First-principles data

CaLaTi2O6 in R32; MS-PBEl; volume of the conventional unit cell (hexagonal axes): 360.4 Å³; number of atoms in the cell: 30
CsLa12Zn6Ge5AsO13 in P2/m; r2SCAN; volume of the conventional unit cell (Z = 2): 1531 Å³
SnGe in P63/mmc; PBE; volume of the conventional unit cell (4 atoms): 100.5 Å³
Sn2Cu in P-3m1; SevenNet-l3i5 (machine-learned potential) (remark: doubtful: it relaxed to a cell whose proportions differ from the given one's by over 8%); volume of the conventional unit cell: 68.42 Å³; number of atoms in the cell: 3
CuF2 in Fmm2; HSE06+D3; volume of the conventional unit cell (24 atoms): 291.1 Å³
CuIrS2 in Pnma; r2SCAN; volume of the conventional unit cell: 257.4 Å³; number of formula units Z: 4
Ti5B2Si in I4/mcm; LDA; volume of the conventional unit cell (32 atoms): 407.8 Å³
HfAuAl in P-6m2; PET-OMat-S (machine-learned potential); volume of the conventional unit cell: 54.67 Å³; number of atoms in the cell: 3; volume per atom: 18.22 Å³
PbBi2MgTe5 in P3m1; r2SCAN; volume of the conventional unit cell: 305.5 Å³; number of formula units Z: 1; volume per atom: 33.94 Å³
Ba6Cr2W3O18 in R-3m; PBE+U; volume of the conventional unit cell (hexagonal axes, 87 atoms): 1219 Å³; volume per atom: 14.01 Å³
GaS in R-3m; HSE06+D3; volume of the conventional unit cell (hexagonal axes, Z = 6): 265.2 Å³; volume per atom: 22.10 Å³
MgCdSi in I-4m2; SevenNet-0 (machine-learned potential); volume of the conventional unit cell (6 atoms): 135.6 Å³
Ca2FeO4 in I41/acd; r2SCAN+U; volume of the conventional unit cell (Z = 8): 665.3 Å³
SrCd2As2 in P-3m1; r2SCAN; volume of the conventional unit cell: 129.5 Å³; number of atoms in the cell: 5; volume per atom: 25.90 Å³
RuCoSi in Pm; PBEsol; volume of the conventional unit cell: 140.5 Å³; number of formula units Z: 4
C15 ScAl2 in Fd-3m; PET-OMATPES (a learned potential that was trained on r2SCAN), at its own relaxed structure and not DFT's; volume of the conventional unit cell (24 atoms): 432.0 Å³
In2GaB2Sb5 in Imm2; MACE-MPA-0 (machine-learned potential); volume of the conventional unit cell: 537.9 Å³; number of atoms in the cell: 20
La2AsP in P4/mmm; LDA; volume of the conventional unit cell: 108.2 Å³; number of atoms in the cell: 4
Fr3Au4 in Cmcm; r2SCAN; volume of the conventional unit cell: 985.3 Å³; number of atoms in the cell: 28
La2NiIrSi2 in Imm2; revTPSS; volume of the conventional unit cell (12 atoms): 246.8 Å³
Rh in P63/mmc; r2SCAN+rVV10; volume of the conventional unit cell: 54.42 Å³; number of atoms in the cell: 4
Ta3Pt4Cu in Pmmm; MACE-MPA-0 (machine-learned potential); volume of the conventional unit cell: 126.4 Å³; number of atoms in the cell: 8; volume per atom: 15.80 Å³
Tl3Sb2AsTe6 in C2/m; r2SCAN+rVV10; volume of the conventional unit cell: 773.8 Å³; number of atoms in the cell: 24
BiScTeO6 in P-31c; r2SCAN; volume of the conventional unit cell: 243.4 Å³; number of atoms in the cell: 18
YC2 in C2/m; HSE06; volume of the conventional unit cell: 157.6 Å³; number of formula units Z: 4
Sc6Mn16Pd7 in Fm-3m; PBE; volume of the conventional unit cell (Z = 4): 1894 Å³
zircon-type ErPO4; PBEsol; volume of the conventional unit cell (24 atoms): 277.7 Å³; volume per atom: 11.57 Å³
Au2GeBi2 in P-1; PBEsol; volume of the conventional unit cell: 229.4 Å³; number of formula units Z: 2
Rb3AuH4 in Pmmn; r2SCAN; volume of the conventional unit cell: 336.5 Å³; number of formula units Z: 2
BaLi2GeS4 in I-42m; r2SCAN; volume of the conventional unit cell (Z = 2): 363.8 Å³
TbCo9Si4 in I4/mcm; r2SCAN; volume of the conventional unit cell: 674.8 Å³; number of formula units Z: 4
Cr6RuPd in Pm-3; PET-OMat-S (machine-learned potential); volume of the conventional unit cell: 99.77 Å³; number of formula units Z: 1